Compound, Symmetry, Theory, Root-mean-square displacement of antimony along the c axis at 298 K [Å], Root-mean-square displacement of antimony perpendicular to the c axis at 298 K [Å], Root-mean-square displacement of boron along the c axis at 298 K [Å], Root-mean-square displacement of boron perpendicular to the c axis at 298 K [Å], Root-mean-square displacement of oxygen along the c axis at 298 K [Å], Root-mean-square displacement of oxygen perpendicular to the c axis at 298 K [Å]
trigonal SbB2O4F, P3_2, DFT-r2SCAN, 0.071, 0.077, 0.070, 0.075, 0.077, 0.088